First-principles data

compound & space group & functional & result \\
\hline
Al3W2 & I4/mmm & DFT (PBEsol) & cell volume V (10 atoms) 152.3 Å³ \\
lithium digermanate (Li2Ge2O5) & Ccc2 & DFT (r2SCAN) & cell volume V 451.1 Å³; number of formula units Z 4; volume per atom 12.53 Å³ \\